Simulation summary

Within HSE06 with spin–orbit coupling, p-type transport in ilmenite-type ZnSiO₃ is found to have a Seebeck coefficient S at room temperature and doping concentration 1e+18 cm⁻³ of 749 μV/K, a Seebeck coefficient S at room temperature and doping concentration 1e+19 cm⁻³ of 551 μV/K, a Seebeck coefficient S at room temperature and doping concentration 1e+20 cm⁻³ of 354 μV/K and a Seebeck coefficient S at room temperature and doping concentration 1e+21 cm⁻³ of 174 μV/K.
Within HSE06 with spin–orbit coupling, n-type carriers in SrAu₂GeSe₄ (I222, no. 23) is found to have a Seebeck coefficient S at room temperature and doping concentration 1e+18 cm⁻³ of -415 μV/K, a Seebeck coefficient S at room temperature and doping concentration 1e+19 cm⁻³ of -227 μV/K, a Seebeck coefficient S at room temperature and doping concentration 1e+20 cm⁻³ of -82 μV/K and a Seebeck coefficient S at room temperature and doping concentration 1e+21 cm⁻³ of -44 μV/K.
Within r2SCAN with spin–orbit coupling, n-type carriers in YAsOSe₂ (P4/nmm, no. 129) (remark: The undoped crystal's own electrons and holes change the coefficient by 10 μV/K or more up to 10¹⁹ per cm³ at 300 K, up to 10²⁰ at 600 K and up to 10²⁰ at 900 K, and the second set's often at heavier doping and lower temperature too. Those values hang on the gap, and on giving electrons and holes the same relaxation time. r2SCAN usually makes a gap too narrow) is found to have a Seebeck coefficient S at room temperature and doping concentration 1e+20 cm⁻³ of -172 μV/K and a Seebeck coefficient S at room temperature and doping concentration 1e+21 cm⁻³ of -80 μV/K.
Within r2SCAN+U with spin–orbit coupling, p-type transport in BaNiF₆ (R3̄m, no. 166) is found to have a Seebeck coefficient S at room temperature and doping concentration 1e+18 cm⁻³ of 679 μV/K, a Seebeck coefficient S at room temperature and doping concentration 1e+19 cm⁻³ of 481 μV/K, a Seebeck coefficient S at room temperature and doping concentration 1e+20 cm⁻³ of 287 μV/K and a Seebeck coefficient S at room temperature and doping concentration 1e+21 cm⁻³ of 127 μV/K.
P-type transport in NbO₂ (P2₁/c, no. 14) was studied in r2SCAN with spin–orbit coupling (remark: The undoped crystal's own electrons and holes change the coefficient by 10 μV/K or more up to 10¹⁹ per cm³ at 600 K and up to 10²⁰ at 900 K, and the second set's often at heavier doping and lower temperature too. Those values, of which some even have their sign reversed, hang on the gap, and on giving electrons and holes the same relaxation time. r2SCAN usually makes a gap too narrow. HSE06 gives these bands a gap of 1.16 eV), where its Seebeck coefficient S at room temperature and doping concentration 1e+18 cm⁻³ equals 622 μV/K, its Seebeck coefficient S at room temperature and doping concentration 1e+19 cm⁻³ equals 429 μV/K, its Seebeck coefficient S at room temperature and doping concentration 1e+20 cm⁻³ equals 238 μV/K and its Seebeck coefficient S at room temperature and doping concentration 1e+21 cm⁻³ equals 93 μV/K.
N-type carriers in anti-K2NiF4-type Ba₄Sb₂O was studied in HSE06 with spin–orbit coupling, where its Seebeck coefficient S at room temperature and doping concentration 1e+18 cm⁻³ equals -329 μV/K, its Seebeck coefficient S at room temperature and doping concentration 1e+19 cm⁻³ equals -149 μV/K and its Seebeck coefficient S at room temperature and doping concentration 1e+20 cm⁻³ equals -44 μV/K.
P-type transport in CdAlBiTe (R3m, no. 160) was studied in r2SCAN with spin–orbit coupling (remark: The undoped crystal's own electrons and holes change the coefficient by 10 μV/K or more up to 10¹⁸ per cm³ at 300 K, up to 10¹⁹ at 600 K and up to 10¹⁹ at 900 K, and the second set's often at heavier doping and lower temperature too. Those values, of which some even have their sign reversed, hang on the gap, and on giving electrons and holes the same relaxation time. r2SCAN can close a real gap. HSE06 gives these bands a gap of 0.08 eV), where its Seebeck coefficient S at room temperature and doping concentration 1e+18 cm⁻³ equals 140 μV/K, its Seebeck coefficient S at room temperature and doping concentration 1e+19 cm⁻³ equals 100 μV/K and its Seebeck coefficient S at room temperature and doping concentration 1e+20 cm⁻³ equals 60 μV/K.
Within HSE06 with spin–orbit coupling, holes in ZnAl4O7 (C2/c) (remark: The holes are so heavy that they may hop rather than move in bands, which the calculation assumes) is found to have a Seebeck coefficient S at room temperature and doping concentration 1e+18 cm⁻³ of 713 μV/K.
P-type transport in ScGa(BO₃)₂ (R3̄, no. 148) was studied in HSE06 with spin–orbit coupling, where its Seebeck coefficient S at room temperature and doping concentration 1e+18 cm⁻³ equals 745 μV/K, its Seebeck coefficient S at room temperature and doping concentration 1e+19 cm⁻³ equals 547 μV/K, its Seebeck coefficient S at room temperature and doping concentration 1e+20 cm⁻³ equals 350 μV/K and its Seebeck coefficient S at room temperature and doping concentration 1e+21 cm⁻³ equals 168 μV/K.
Within HSE06 with spin–orbit coupling, n-type carriers in Ag₂InAlO₄ (P3̄m1, no. 164) is found to have a Seebeck coefficient S at room temperature and doping concentration 1e+18 cm⁻³ of -377 μV/K, a Seebeck coefficient S at room temperature and doping concentration 1e+19 cm⁻³ of -190 μV/K and a Seebeck coefficient S at room temperature and doping concentration 1e+20 cm⁻³ of -57 μV/K.
P-type transport in Ta₂O₅ (C2, no. 5) was studied in r2SCAN with spin–orbit coupling, where its Seebeck coefficient S at room temperature and doping concentration 1e+18 cm⁻³ equals 563 μV/K, its Seebeck coefficient S at room temperature and doping concentration 1e+19 cm⁻³ equals 366 μV/K, its Seebeck coefficient S at room temperature and doping concentration 1e+20 cm⁻³ equals 184 μV/K and its Seebeck coefficient S at room temperature and doping concentration 1e+21 cm⁻³ equals 82 μV/K.
N-type carriers in RbPbPS₄ (P2₁2₁2₁, no. 19) was studied in r2SCAN with spin–orbit coupling, where its Seebeck coefficient S at room temperature and doping concentration 1e+18 cm⁻³ equals -561 μV/K, its Seebeck coefficient S at room temperature and doping concentration 1e+19 cm⁻³ equals -363 μV/K, its Seebeck coefficient S at room temperature and doping concentration 1e+20 cm⁻³ equals -168 μV/K and its Seebeck coefficient S at room temperature and doping concentration 1e+21 cm⁻³ equals -49 μV/K.
N-type carriers in Sr₄BiAsO (I4mm, no. 107) was studied in r2SCAN with spin–orbit coupling, where its Seebeck coefficient S at room temperature and doping concentration 1e+18 cm⁻³ equals -351 μV/K, its Seebeck coefficient S at room temperature and doping concentration 1e+19 cm⁻³ equals -168 μV/K and its Seebeck coefficient S at room temperature and doping concentration 1e+20 cm⁻³ equals -54 μV/K.
P-type transport in Sr₃AlAs₃ (Cmce, no. 64) was studied in r2SCAN with spin–orbit coupling (remark: The undoped crystal's own electrons and holes change the coefficient by 10 μV/K or more up to 10¹⁸ per cm³ at 900 K, and the second set's often at heavier doping and lower temperature too. Those values hang on the gap, and on giving electrons and holes the same relaxation time. r2SCAN usually makes a gap too narrow. HSE06 gives these bands a gap of 1.52 eV), where its Seebeck coefficient S at room temperature and doping concentration 1e+18 cm⁻³ equals 523 μV/K, its Seebeck coefficient S at room temperature and doping concentration 1e+19 cm⁻³ equals 329 μV/K, its Seebeck coefficient S at room temperature and doping concentration 1e+20 cm⁻³ equals 162 μV/K and its Seebeck coefficient S at room temperature and doping concentration 1e+21 cm⁻³ equals 59 μV/K.
Within r2SCAN with spin–orbit coupling, n-type carriers in AgAl(SO₄)₂ (C2/m, no. 12) is found to have a Seebeck coefficient S at room temperature and doping concentration 1e+18 cm⁻³ of -431 μV/K, a Seebeck coefficient S at room temperature and doping concentration 1e+19 cm⁻³ of -238 μV/K, a Seebeck coefficient S at room temperature and doping concentration 1e+20 cm⁻³ of -83 μV/K and a Seebeck coefficient S at room temperature and doping concentration 1e+21 cm⁻³ of -19 μV/K.
Within r2SCAN with spin–orbit coupling, n-type carriers in Ca₂As (I4/mmm, no. 139) (remark: The undoped crystal's own electrons and holes change the coefficient by 10 μV/K or more up to 10²⁰ per cm³ at 300 K, up to 10²⁰ at 600 K and up to 10²¹ at 900 K, and the second set's often at heavier doping and lower temperature too. Those values hang on the overlap, and on giving electrons and holes the same relaxation time. r2SCAN can close a real gap. HSE06 gives these bands a gap of 0.39 eV) is found to have a Seebeck coefficient S at room temperature and doping concentration 1e+18 cm⁻³ of -16 μV/K, a Seebeck coefficient S at room temperature and doping concentration 1e+19 cm⁻³ of -18 μV/K, a Seebeck coefficient S at room temperature and doping concentration 1e+20 cm⁻³ of -37 μV/K and a Seebeck coefficient S at room temperature and doping concentration 1e+21 cm⁻³ of -23 μV/K.
Within HSE06 with spin–orbit coupling, n-type carriers in MgCdSi₂P₄ (I4̄, no. 82) is found to have a Seebeck coefficient S at room temperature and doping concentration 1e+18 cm⁻³ of -371 μV/K, a Seebeck coefficient S at room temperature and doping concentration 1e+19 cm⁻³ of -183 μV/K and a Seebeck coefficient S at room temperature and doping concentration 1e+20 cm⁻³ of -57 μV/K.
N-type carriers in Co₂PdNb₄Se₁₂ (C2/m, no. 12) was studied in r2SCAN with spin–orbit coupling (remark: The undoped crystal's own electrons and holes change the coefficient by 10 μV/K or more up to 10²⁰ per cm³ at 300 K, up to 10²⁰ at 600 K and up to 10²⁰ at 900 K, and the second set's often at heavier doping and lower temperature too. Those values hang on the overlap, and on giving electrons and holes the same relaxation time. r2SCAN can close a real gap), where its Seebeck coefficient S at room temperature and doping concentration 1e+18 cm⁻³ equals -30 μV/K and its Seebeck coefficient S at room temperature and doping concentration 1e+21 cm⁻³ equals -28 μV/K.
Within r2SCAN with spin–orbit coupling, n-type carriers in scheelite-type LuVO₄ is found to have a Seebeck coefficient S at room temperature and doping concentration 1e+18 cm⁻³ of -618 μV/K, a Seebeck coefficient S at room temperature and doping concentration 1e+19 cm⁻³ of -421 μV/K, a Seebeck coefficient S at room temperature and doping concentration 1e+20 cm⁻³ of -229 μV/K and a Seebeck coefficient S at room temperature and doping concentration 1e+21 cm⁻³ of -81 μV/K.
Within HSE06 with spin–orbit coupling, n-type carriers in KMo₃S₃ (P6₃/m, no. 176) is found to have a Seebeck coefficient S at room temperature and doping concentration 1e+18 cm⁻³ of 0 μV/K and a Seebeck coefficient S at room temperature and doping concentration 1e+19 cm⁻³ of -4 μV/K.
Within r2SCAN with spin–orbit coupling, p-type transport in stillwellite-type PbBPO₅ is found to have a Seebeck coefficient S at room temperature and doping concentration 1e+18 cm⁻³ of 698 μV/K, a Seebeck coefficient S at room temperature and doping concentration 1e+19 cm⁻³ of 500 μV/K, a Seebeck coefficient S at room temperature and doping concentration 1e+20 cm⁻³ of 301 μV/K and a Seebeck coefficient S at room temperature and doping concentration 1e+21 cm⁻³ of 94 μV/K.
P-type transport in Ba₂GeO₄ (P2₁/c, no. 14) was studied in HSE06 with spin–orbit coupling, where its Seebeck coefficient S at room temperature and doping concentration 1e+18 cm⁻³ equals 673 μV/K, its Seebeck coefficient S at room temperature and doping concentration 1e+19 cm⁻³ equals 475 μV/K, its Seebeck coefficient S at room temperature and doping concentration 1e+20 cm⁻³ equals 279 μV/K and its Seebeck coefficient S at room temperature and doping concentration 1e+21 cm⁻³ equals 105 μV/K.
P-type transport in AgPb₂Br₅ (C2/c, no. 15) was studied in r2SCAN with spin–orbit coupling, where its Seebeck coefficient S at room temperature and doping concentration 1e+18 cm⁻³ equals 555 μV/K, its Seebeck coefficient S at room temperature and doping concentration 1e+19 cm⁻³ equals 357 μV/K, its Seebeck coefficient S at room temperature and doping concentration 1e+20 cm⁻³ equals 161 μV/K and its Seebeck coefficient S at room temperature and doping concentration 1e+21 cm⁻³ equals 26 μV/K.
N-type carriers in Zn₄P₆ON₁₂ (I4̄3m, no. 217) was studied in r2SCAN with spin–orbit coupling, where its Seebeck coefficient S at room temperature and doping concentration 1e+18 cm⁻³ equals -567 μV/K, its Seebeck coefficient S at room temperature and doping concentration 1e+19 cm⁻³ equals -370 μV/K, its Seebeck coefficient S at room temperature and doping concentration 1e+20 cm⁻³ equals -185 μV/K and its Seebeck coefficient S at room temperature and doping concentration 1e+21 cm⁻³ equals -50 μV/K.